Simulation summary

Cu2MnGeS4 [Pmn21] | HSE06 hybrid DFT | formation energy: -0.65 eV atom⁻¹
Sc₄As₃ [#166] | r2SCAN+rVV10 | formation energy: -1.31 eV atom⁻¹
NbPtGe [Pnma] | r2SCAN meta-GGA | formation energy: -0.59 eV atom⁻¹
Mn(NO₃)₂ [#205] | r2SCAN+U | formation energy: -0.80 eV atom⁻¹ [observed: Mn(NO3)2 (orthorhombic): formation enthalpy = -576.3 kJ/mol]